[DFT-r2SCAN] Hf2Co (Fd-3m): real permittivity ε′ at 633 nm = 5.8, imaginary part of the relative permittivity at 633 nm = 27
[DFT-r2SCAN] BaAg2Sn2 (I4/mmm) (remark: without LO-TO splitting): highest optical phonon frequency at Γ = 152 cm^-1
[r2SCAN+DMFT at 600 K with a fixed double counting] Fe6CoRh5 (Immm), double counting: fixed, bands: r2scan, kelvin: 600: minimum of the magnetic-ion character at the VBM and at the CBM (DMFT, 0 if gapless or if the gap is set by a wide band) = 0.00 %, mean long-time local moment on iron in dynamical mean-field theory = 2.72 μ_B
[DFT-r2SCAN] Na5Ce3S8 (R-3m): cell volume per atom = 23.7 Å³/atom
[r2SCAN+rVV10] Ba2Mg2Sb3 (C2/m): B/G = 1.54, longitudinal sound velocity v_L = 3.84 km s⁻¹, shear wave velocity = 2.27 km s⁻¹, Debye-averaged speed of sound = 2.51 km s⁻¹, Debye temperature θ_D = 231 K, κ_min = 0.44 W/(m·K)
[DFT-PBEsol] Sc5Ge3 (P63/mcm), (10-12) surface: surface energy σ = 1.44 J m⁻²
[r2SCAN+rVV10] Pnma IrSi(010) on P63/mmc MoS2(0001): minimum interfacial distance = 2.30 Å, interfacial dipole energy = 0.15 eV
[DFT-r2SCAN] rock-salt lithium chloride (Fm-3m), (1 1 0) face: surface energy σ = 0.30 J m⁻²
[r2SCAN+rVV10] C24H20N2O6 (P-1): mean Bader charge on carbon atoms = 0.26 e, mean Bader charge on hydrogen atoms = 0.19 e, mean Bader charge on oxygen atoms = -1.24 e, mean Bader charge on nitrogen atoms = -1.34 e
[DFT-r2SCAN] V5Cr (Cmmm): 3d orbital population per V atom (occupied states) = 4.0, occupied V 3d band centre relative to E_F = -1.46 eV, 3d orbital population per Cr atom (occupied states) = 5.3, occupied Cr 3d band centre relative to E_F = -1.59 eV
[r2SCAN+U] MnW3(PO4)6 (R3): site-projected magnetic moment of Mn = 4.20 μ_B
[r2SCAN+U] CrO(PO4) (P-1): net magnetic moment μ = 0.00 μ_B/atom
[r2SCAN with HSE06 band edges] cubic zinc peroxide, hydrogen in an interstitial position, μ_i fixed by the host's decomposition phases: formation energy in the +1 charge state with the Fermi level at the valence band maximum = 1.27 eV, formation energy in the 0 charge state with the Fermi level at the valence band maximum = 1.43 eV, formation energy in the -1 charge state with the Fermi level at the valence band maximum = 2.56 eV
[DFT-HSE06] Ca2PdPt4Si3 (P-4m2): calculated VBM–CBM gap = 0.00 eV
[r2SCAN+U] 2H-silver cobalt oxide, (11-20) face, AgCoO2 termination above AgCoO2: outward relaxation of surface Ag atoms relative to the slab center = 0.01 Å, outward relaxation of surface O atoms relative to the slab center = -0.04 Å, outward relaxation of surface Co atoms relative to the slab center = -0.17 Å
[vdW-DF3-opt1] MgZnK2F6 (Fm-3m): cell volume per atom = 12.9 Å³/atom